DFT results

MgBe₂P₂ (space group P3̄m1), neutral point defect V_P, supercell size: 45 atoms, reference: pure elements; PET-OMat-S+D3(BJ) (machine-learned potential); defect formation energy 3.4 eV
Ca₂In (space group Pnma), neutral point defect V_Ca, Ca-rich growth conditions, 4c site at fractional coordinates (0.03, 0.25, 0.2); r2SCAN meta-GGA; defect formation energy 1.7 eV
BaZrTeO6 (space group P312), neutral O vacancy, O-rich; r2SCAN meta-GGA; defect formation energy 3.2 eV
V3Mo4 (space group R-3), neutral Mo-on-V antisite, 28-atom cell, Mo-rich; r2SCAN meta-GGA; defect formation energy -0.2 eV
CoAl₂O₄ (space group Pnma), neutral point defect V_O, in the oxygen-rich limit; r2SCAN+U+rVV10; defect formation energy 6.2 eV
MgZr₃ (space group Pmmn), neutral point defect Mgᵢ, 32-atom host supercell, Mg-rich regime; GGA-PBEsol; defect formation energy 3.3 eV
Sn₃GeSi₂ (space group Cm), neutral point defect V_Sn (site 3 of 6), supercell size: 36 atoms, reference: pure elements; optB88-vdW (remark: doubtful: it includes the strain energy of another functional's geometry); defect formation energy 1.2 eV
Zn₆SeTe₅ (space group Cm), neutral point defect Se_Te (site 4 of 5), supercell size: 36 atoms, reference: pure elements; GGA-PBEsol; defect formation energy -0.4 eV
BaAlBO₃F₂ (space group P6₃/m), neutral point defect Al_Ba, supercell size: 48 atoms, reference: pure elements; r2SCAN+D4 (remark: doubtful: it includes the strain energy of another functional's geometry); defect formation energy 6.3 eV
HgCdS₂ (space group Pna2₁), neutral point defect V_Hg, in the mercury-rich limit; r2SCAN+rVV10; defect formation energy 2.7 eV
CsRbHgTe (space group F-43m), neutral Te-on-Hg antisite, 32-atom cell, from the pure elements; GGA-PBEsol; defect formation energy 0.9 eV
rutile-type ZrO₂, neutral point defect V_O, 24-atom host supercell, O-rich regime; r2SCAN meta-GGA; defect formation energy 7.3 eV
wolframite-type ScTaO₄ (space group P2/c), neutral point defect V_O, 4g position, fractional coordinates 0.28, 0.39, 0.06, O-rich chemical potential; r2SCAN meta-GGA; defect formation energy 6.6 eV
Y3NTe3 (space group P21/c), neutral Y vacancy, site 4e at 0.34 0.09 0.8, Y-rich; r2SCAN+rVV10; defect formation energy 7.0 eV
KBa2BiO (space group P4/mmm), neutral K vacancy, 40-atom cell, from the pure elements; r2SCAN meta-GGA; defect formation energy 1.6 eV
MgMn₂O₄ (space group I4₁/amd), neutral point defect V_Mg, in the magnesium-rich limit; r2SCAN+U; defect formation energy 6.4 eV
CaAg₂Cu₉ (space group C2/m), neutral point defect V_Ag, supercell size: 36 atoms, reference: pure elements; MACE-MPA-0 (machine-learned potential); defect formation energy 1.2 eV
Sn₃Si₄Ge₇ (space group R3), neutral point defect V_Ge (site 2 of 3), supercell size: 28 atoms, reference: pure elements; r2SCAN meta-GGA (remark: doubtful: a label or description may not fit the structure that was computed); defect formation energy 3.1 eV
CaMg₂La (space group Fm3̄m), neutral point defect Mg_Ca, supercell size: 32 atoms, reference: pure elements; r2SCAN meta-GGA; defect formation energy 0.2 eV
Nb₃Zn₃N (space group Fd3̄m), neutral point defect V_N, in the nitrogen-rich limit; r2SCAN meta-GGA; defect formation energy 3.6 eV
RhZnSn (space group F-43m), neutral Zn interstitial, 24-atom cell, from the pure elements; PET-OMAD-S (machine-learned potential); defect formation energy -0.2 eV
Y₂NiCuC (space group P4/mmm), neutral point defect C_Ni, supercell size: 30 atoms, reference: pure elements; AM05 (remark: doubtful: it includes the strain energy of another functional's geometry); defect formation energy 2.0 eV
BaHfSi₃O₉ (space group P6̄c2), neutral point defect V_Ba, in the barium-rich limit; r2SCAN meta-GGA; defect formation energy 11.5 eV
Cu5Si (space group Cm), neutral Si-on-Cu antisite (site 3 of 5), 36-atom cell, Cu-rich; HSE06 hybrid DFT (remark: doubtful: it includes the strain energy of another functional's geometry); defect formation energy 0.4 eV
Cs2AgCl7 (space group C2/m), neutral Cl vacancy (4-fold site), 30-atom cell, from the pure elements; rev-vdW-DF2 (remark: doubtful: it includes the strain energy of another functional's geometry); defect formation energy 1.3 eV
LaBiO4 (space group C2/c), neutral O vacancy, site 8f at 0.16 0.29 0.66, O-rich; r2SCAN meta-GGA; defect formation energy 1.0 eV
LiMoN₂ (space group R3m), neutral point defect V_N, in the nitrogen-rich limit; r2SCAN meta-GGA; defect formation energy -1.4 eV
FeCo₄Al₅ (space group P4/mmm), neutral point defect V_Fe, supercell size: 40 atoms, reference: pure elements; r2SCAN meta-GGA (remark: doubtful); defect formation energy 0.4 eV
Y₂Sc₃InN₆ (space group Pmm2), neutral point defect V_Sc (site 3 of 3), supercell size: 24 atoms, reference: pure elements; r2SCAN meta-GGA; defect formation energy 9.1 eV
half-Heusler HfRhAs (space group F-43m), neutral Rh interstitial, 24-atom cell, from the pure elements; GGA-PBEsol; defect formation energy 1.8 eV
Mn₃Ti₂N₅ (space group I4/mmm), neutral point defect V_N, in the nitrogen-rich limit; r2SCAN meta-GGA; defect formation energy 0.8 eV
Ta₃Nb₂N₅ (space group P6̄m2), neutral point defect Nᵢ, supercell size: 40 atoms, reference: pure elements; r2SCAN+SOC; defect formation energy 4.5 eV